DFT results

crystal  space group  functional  remark  formation energy [eV per atom]
UCoP2  P4/nmm  HSE06  doubtful: it includes the strain energy of another functional's geometry  -0.9
Rb2Mg2PSb  P4mm  PBEsol  -  -0.6
Co3Si5  Cmcm  r2SCAN  -  -0.4
Sr6Mg3ZnCu2  Cmmm  PET-MAD-S 1.6 (machine-learned potential)  -  0.0
Cu4Mo5O17  P-1  r2SCAN  -  -1.7
BaGdZn3GaO7  P63mc  r2SCAN  -  -2.4
Sc3Pd2Zn3Si  P-62m  optB88-vdW  -  -0.7
Li4Re3O8  R-3m  r2SCAN  -  -1.9